DFT results

Compound  Symmetry  Method  Result
GdYAs2  R-3m  PET-OMat-S (machine-learned potential)  single-crystal elastic constant C44 58.19 GPa; Poisson's ratio ν_H in the Hill approximation 0.240; longitudinal wave speed c_L in a polycrystal 4.443 km/s; polycrystalline transverse sound velocity 2.600 km/s; Debye temperature from elastic constants 292.6 K
BaLa3Au4  Pm  r2SCAN  Ba 5d PDOS at E_F (states/eV/Ba atom) 0.93; La 5d PDOS at E_F (states/eV/La atom) 1.33; La 4f PDOS at E_F (states/eV/La atom) 0.15; Au 5d PDOS at E_F (states/eV/Au atom) 0.058